Calculated properties

PBE+U run on Sr3CuVO6 [R-3c, no. 167] finished: unit cell volume (hexagonal axes) = 906.8 Å³, number of atoms in the cell = 66
DFT (r2SCAN) run on Sn2Sb2Te3S2 [Cm, no. 8] finished: unit cell volume = 573.2 Å³, number of atoms in the cell = 18
DFT (r2SCAN) run on TaGe [P213] finished: unit cell volume = 133.4 Å³, number of formula units Z = 4
DFT (r2SCAN) run on NpAsTe [P4/nmm, no. 129] finished: unit cell volume = 154.9 Å³, number of atoms in the cell = 6
SG4 run on Ta4AlGa3B4 [Cm, no. 8] finished: unit cell volume (24 atoms) = 297.2 Å³, volume per atom = 12.38 Å³
DFT (r2SCAN) run on MnPd5Pt3 [P31m, no. 157] finished: unit cell volume (9 atoms) = 134.9 Å³
DFT (LDA) run on Sb4Se3 [R-3m, no. 166] finished: unit cell volume (hexagonal axes, 21 atoms) = 558.7 Å³
hybrid DFT (HSE06) run on K2U2O7 [P21/c, no. 14] finished: unit cell volume = 369.6 Å³, number of formula units Z = 2
HSE06+D3 run on HgI [R3m, no. 160] finished: unit cell volume (hexagonal axes, 12 atoms) = 426.8 Å³, volume per atom = 35.57 Å³
DFT (r2SCAN) run on LaNi4Al [P-6m2] finished: unit cell volume = 88.38 Å³, number of atoms in the cell = 6
DFT (r2SCAN) run on CsRuHgAs [Cmcm, no. 63] finished: unit cell volume (Z = 4) = 487.8 Å³
r²SCAN+D3(BJ) run on TiSn2S4Se2 [Cm, no. 8] finished: unit cell volume = 417.8 Å³, number of atoms in the cell = 18, volume per atom = 23.21 Å³
r²SCAN+rVV10 run on Cu2MgSnTe4 [I-42m, no. 121] finished: unit cell volume = 472.3 Å³, number of atoms in the cell = 16
DFT (r2SCAN) run on HfBi2 [Pnnm, no. 58] finished: unit cell volume = 645.4 Å³, number of atoms in the cell = 24, volume per atom = 26.89 Å³
r²SCAN+U run on CaV7O8 [Fm-3m] finished: unit cell volume = 670.7 Å³, number of atoms in the cell = 64
PBE+D3(BJ) run on AsP3 [R-3m, no. 166] finished: unit cell volume (hexagonal axes, Z = 6) = 408.0 Å³
r²SCAN-L run on Tl2Hg3Te4 [C2/c, no. 15] finished: unit cell volume = 1248 Å³, number of atoms in the cell = 36
SevenNet-0 (machine-learned potential) run on zircon-type ScPO4 [I41/amd] finished: unit cell volume (24 atoms) = 259.1 Å³, volume per atom = 10.80 Å³
DFT-PBE run on HfRuSb [F-43m, no. 216] finished: unit cell volume = 252.6 Å³, number of formula units Z = 4
DFT (r2SCAN) run on Nb6Mn6Ge4BAs [P-62m, no. 189] finished: unit cell volume (Z = 1) = 265.7 Å³, volume per atom = 14.76 Å³
r²SCAN+rVV10 run on SnBr2 [C2/m, no. 12] finished: unit cell volume = 561.6 Å³, number of atoms in the cell = 18
DFT (r2SCAN) run on vacancy-ordered double perovskite Cs2SnCl6 [Fm-3m, no. 225] finished: unit cell volume (36 atoms) = 1146 Å³
r²SCAN+rVV10 run on Sb5B22N22H2Br7F2 [P1] finished: unit cell volume (60 atoms) = 863.4 Å³, volume per atom = 14.39 Å³
r²SCAN+U run on LiFeGe2O6 [C2/c, no. 15] finished: unit cell volume (Z = 4) = 456.0 Å³
r²SCAN+rVV10 run on BaHfTeSe2 [Pnma, no. 62] finished: unit cell volume = 579.0 Å³, number of formula units Z = 4
r²SCAN+rVV10 run on YSbOSe2 [P4/nmm] finished: unit cell volume = 223.1 Å³, number of atoms in the cell = 10, volume per atom = 22.31 Å³
DFT (LDA) run on In3N2As [I-4m2, no. 119] finished: unit cell volume (12 atoms) = 223.1 Å³, volume per atom = 18.59 Å³
MS0 run on YHfGe [P4/nmm] finished: unit cell volume = 135.9 Å³, number of atoms in the cell = 6, volume per atom = 22.65 Å³
DFT-PBEsol run on KAuGa2Te4 [I-4, no. 82] finished: unit cell volume = 507.7 Å³, number of atoms in the cell = 16
r²SCAN+rVV10 run on Sc2W7 [I4/mmm, no. 139] finished: unit cell volume (Z = 2) = 312.8 Å³
PET-OMat-S (machine-learned potential) run on α-BeSO4 finished: unit cell volume = 147.8 Å³, number of formula units Z = 2, volume per atom = 12.31 Å³
MACE-MPA-0 (machine-learned potential) run on Ti6C [Cmmm, no. 65] finished: unit cell volume = 215.6 Å³, number of atoms in the cell = 14